First-principles data

crystal, symmetry, case, method, result
BiAsTeSe2, R3m, -, HSE06 + spin-orbit coupling, S_undoped(300 K) with DOS scattering -366 uV/K; S_undoped(600 K) with DOS scattering -221 uV/K; S_undoped(900 K) with DOS scattering -154 uV/K
α-GaPO4, P3121, "(10-11) surface, ending in half a plane of Ga over GaO, from the bulk band edges", r²SCAN, surface electron affinity χ 3.73 eV
Co2PdPt2, C2/m, -, r²SCAN, stiffness matrix element C11 308 GPa; stiffness matrix element C12 169 GPa; stiffness matrix element C13 142 GPa; stiffness matrix element C22 269 GPa; stiffness matrix element C23 163 GPa; stiffness matrix element C33 356 GPa
SrInI2Br, Cmcm, -, r2SCAN+rVV10, hole DOS mass mdh 1.4 m0; valence-band effective DOS at 300 K 4.3e+19 cm⁻³; energy offset between the first and second valence bands 0.31 eV